Au4PbSiP4 (Amm2) was studied in DFT-LDA, where its cell volume V equals 390.0 Å³ and its number of formula units Z equals 2.
Within PET-OMat-S+D3(BJ) (machine-learned potential), cubic perovskite F3KMn (Pm-3m, No. 221) is found to have a cell volume V of 75.99 Å³ and a number of formula units Z of 1.
Within r²SCAN+rVV10, As2PtS6Tl2 (P-3, No. 147) is found to have a cell volume V of 257.3 Å³ and a number of atoms in the cell of 11.
Within r2SCAN meta-GGA, CdLa6Ru6Zn2 (Immm, No. 71) is found to have a cell volume V (Z = 2) of 662.2 Å³.
Ba2PdSe (R-3m, No. 166) was studied in HSE06 hybrid DFT, where its cell volume V (hexagonal axes) equals 430.6 Å³ and its number of atoms in the cell equals 12.
NaTaN2 (R-3m) was studied in PET-MAD-S 1.6 (machine-learned potential), where its cell volume V (hexagonal axes, 12 atoms) equals 141.9 Å³.
Within MACE-MPA-0 (machine-learned potential), RbNaMgCdBi2 (Pmm2) is found to have a cell volume V (6 atoms) of 208.8 Å³.
Within r2SCAN meta-GGA, CCr2Ga (P6_3/mmc, No. 194) is found to have a cell volume V of 94.88 Å³, a number of formula units Z of 2 and a volume per atom of 11.86 Å³.